First-principles data

r2SCAN run on Sc₄GaSnC₂ [P6̄m2, #187] finished: bulk modulus = 98 GPa
r²SCAN shifted to the HSE06 gap + spin-orbit coupling run on Bi2ScGaO6 [P21/c] finished: refractive index at long wavelengths = 2.48, electronic permittivity = 6.16, refractive index at 589 nm = 2.62, birefringence at long wavelengths = 0.056, birefringence at 589 nm = 0.066, Abbe number = 14
r2SCAN run on CaC₂-III finished: electron mass (at 31° from a) = 0.39 m_e, electron mass (at 31° from the normal to the ab plane) = 0.61 m_e, electron mass (along b) = 0.64 m_e
r²SCAN+rVV10 run on La₄Bi₂SbSe [P2/m, #10] finished: volume = 33.9 Å³ per atom